First-principles data

orthorhombic YPtGa4 in No. 63 | r²SCAN | Vzz(Y): 5.60 ×10²¹ V/m² | Y-site field-gradient asymmetry parameter: 0.50
inverse spinel magnesium orthostannate in No. 74 | AFQMC on the volume (with the RPA's size correction) | AFQMC bulk modulus: 141.8 GPa | volume from auxiliary-field quantum Monte Carlo: 11.54 Å³ per atom | AFQMC volume correction: 0.0 %
monoclinic Cu2P7 in No. 12, C substitutional on P (C_P), Wyckoff 8j, (x, y, z) = (0.12, 0.34, 0.17), defect E_f minimized over growth conditions | r2SCAN with HSE06 band edges | energy of defect formation with the Fermi level at the gap centre: 1.50 eV
monoclinic ZrAu3Zn6 in No. 11 | r²SCAN | resistivity–mean free path product along the worst axis: 32.7 ×10⁻¹⁶ Ω m²
cubic TiMnIrGe in No. 216 | r²SCAN | vibrational frequency with the highest IR intensity: 265 cm⁻¹ | IR intensity of the most intense mode: 3261 km/mol | sum of IR intensities: 4576 km/mol | highest polar LO phonon frequency: 346 cm⁻¹
fcc Rh(110) on top of tetragonal Ti5Te4(110) | r2SCAN+rVV10 | work of separation per unit area: 2.77 J m⁻² | d_min (film–substrate): 2.39 angstrom | Φ(Rh) − Φ(Ti5Te4): 0.644 eV
hexagonal ErHSe in No. 187 | HSE | largest eigenvalue of the κl tensor at 300 K (HSE06 + BTE): 21.71 W/mK
BaBi2O4 in C2/m, Sn on Bi's site, site 4i at 0.43 0 0.74 | DD-RSH-CAM | (−/+) charge transition level above the VBM: 2.82 eV | (−/+) charge transition level below the CBM: 1.72 eV
tetragonal ordered Hf0.75Ti0.25SiO4 in No. 115, H interstitial defect (H_i) | derived from HSE06, and from the study of a defect (r2SCAN, against HSE06's band edges, with one trapped carrier's self-interaction removed), and from the study of a defect (r2SCAN, against HSE06's band edges) | E_form(H⁺) at the H donor level: 1.15 eV
monoclinic Mn2(SO4)(OH)2 in No. 15 | r2SCAN+U | elastic stiffness C44: 40.6 GPa | elastic stiffness C55: 34.2 GPa | elastic stiffness C66: 33.6 GPa | elastic stiffness C15: 6.4 GPa | elastic stiffness C25: -2.2 GPa | elastic stiffness C35: 16.3 GPa
cubic Li2PtCu (331) in No. 225 | r²SCAN | vacuum work function: 3.5 eV
tetragonal Ca3Mn2Si3O12 in No. 88 | r2SCAN+U | electron DOS mass mde: 10 m_0 | conduction-band effective DOS at 300 K: 8.3e+20 cm⁻³ | E(next same-spin CB) − E(lowest CB): 0.00 eV | hole effective mass: 35 m_0 | mdh*: 16 m_0 | valence band effective density of states Nv at 300 K: 1.6e+21 cm⁻³
cubic TiN(100) contact to tetragonal FeF2(110) | r2SCAN+rVV10 with HSE06 band edges (remark: this method failed a lab check: a barrier's change between two metals on one substrate) | Schottky barrier Φn: 2.16 eV | Schottky barrier Φp: 1.55 eV
Na2TlInI6 in R3 | r2SCAN+rVV10 | n(I 5p) per atom summed over filled states: 5.4 | normalized first moment of the occupied I 5p projected density of states about the VBM: -1.40 eV
ZrTiNi2Ge2 in P-4m2 | HSE | computed bandgap energy: 0.8 eV
cubic MgNiCuZn in No. 216 | r²SCAN | density of states at the Fermi energy: 0.39 per eV per atom
tetragonal UGeSe in No. 139, +0.5% axial strain in the [001] direction | GGA-PBEsol | D(E) averaged from about 0.2 eV below to about 0.2 eV above EF: 1.743 states/eV per atom | spin polarisation near the Fermi level: 72.79 % | maximum site-projected spin moment: 1.647 μB | energy difference ΔE with respect to the unstrained lattice: 0.150 meV per atom | uniaxial stress (+ tensile, − compressive): 0.527 GPa [expt.: unstrained UGeSe (UGeTe type, I4/mmm): ordered moment 0.3 μB (for U)]
Sc2MnC2 in C2/m | PET-OMat-S (machine-learned potential) (remark: without LO-TO splitting) | highest phonon wavenumber at q = 0 (without LO–TO splitting): 746 cm⁻¹
TlMnAcBr6 in P-31c | r2SCAN+U+rVV10 | largest sphere-integrated spin magnetisation: 4.57 μB
orthorhombic MgTaB4 in No. 71 | r²SCAN | magnitude of the Ta quadrupole coupling constant: 574 MHz | highest ν_NQR(Ta): 123 MHz | Vzz(B): 0.77 ×10²¹ V/m² | B-site field-gradient asymmetry parameter: 0.31 | magnitude of the B quadrupole coupling constant: 0.753 MHz | highest ν_NQR(B): 0.383 MHz
orthorhombic SbO(PO4) in No. 19 | r²SCAN | ΔE_hull: 13 meV per atom | cohesive energy per atom: 4.80 eV per atom | theoretical density: 4.15 g/cm^3 | DFT+SOC formation energy: -1.919 eV per atom
trigonal CaPtNpO6 in No. 163 | r²SCAN | ⟨q_Bader⟩(Ca): 1.66 e | ⟨q_Bader⟩(Pt): 1.62 e | ⟨q_Bader⟩(Np): 2.77 e | ⟨q_Bader⟩(O): -1.01 e
tetragonal Mg2CuAlSe4 in No. 121 | r²SCAN | minimum optical phonon frequency ω_min at the Γ point (imaginary modes negative): 67.88 cm⁻¹ | κl,avg (300 K): 5.811 W/mK | basal-plane (⊥ c) lattice thermal conductivity at T = 300 K: 5.767 W/mK | c-axis κ_lat at 300 K: 5.899 W/mK | average κL at 300 K (isotopically pure): 5.924 W/mK
monoclinic RbSrCrO4 in No. 11 | HSE | maximum absolute local magnetic moment on Cr (atomic-sphere integration): 0.77 μB
rhombohedral SrPd2Bi in No. 166 | r2SCAN+rVV10 | average Bader volume of Sr: 19.9 Å³ | average Bader volume of Pd: 23.9 Å³ | average Bader volume of Bi: 30.1 Å³
tetragonal ZnAl2GeN4 in No. 121 | TASK | computed Eg^dir − Eg (TASK): 0.00 eV
rhombohedral ScZrVNi3 in No. 160 | r²SCAN | V/N: 14 Å³ per atom
AcPtH2 in R-3m | r²SCAN | ΔEf: -0.8 eV per atom
Ba3Fe2TiO9 in P63mc, at 600 K | r2SCAN+U | frequency at 50% cumulative lattice thermal conductivity for 100 nm grains: 64 cm⁻¹ | frequency at 90% cumulative lattice thermal conductivity for 100 nm grains: 277 cm⁻¹
ScIn3GaN5 in R3m, -2.25% biaxial strain in the (0001) plane, other dimensions held | HSE | computed bandgap energy: 1.6 eV
tetragonal BaGa4Ge3 in No. 123 | r²SCAN | n(Ge 4s) per atom summed over filled states: 1.4 | centre of gravity of the occupied Ge 4s states with respect to the Fermi energy: -8.67 eV | n(Ge 4p) per atom summed over filled states: 2.8 | centre of gravity of the occupied Ge 4p states with respect to the Fermi energy: -3.63 eV
rhombohedral ZnMnCr2O6 in No. 146, T = 600 K | r2SCAN+U | median phonon MFP for thermal transport: 36 nm | median speed of heat-carrying phonons: 4.1 km s⁻¹ | median phonon scattering time for heat-carrying modes: 6.9 ps